{"formula": "Cs2ScInTe4", "sg": "Fddd", "xc": "r2SCAN+rVV10", "hull distance [meV atom⁻¹]": 67, "cohesion energy [eV per atom]": 3.44, "ρ [g/cm3]": 4.48, "heat of formation with spin-orbit effects included [eV per atom]": -1.132}
{"formula": "BaAl4Sb2O12", "sg": "I4/m", "xc": "r2SCAN meta-GGA", "hull distance [meV atom⁻¹]": 0.0, "cohesion energy [eV per atom]": 5.67, "ρ [g/cm3]": 5.27, "heat of formation with spin-orbit effects included [eV per atom]": -2.740}